DFT results

Compound	Space group	Functional	Result
Ba3 O4 Sr1	Pm-3m	r2SCAN	conventional cell volume 163.0 Å³; number of formula units Z 1
Ca2AsF	P-3m1	PBE	conventional cell volume (4 atoms) 96.82 Å³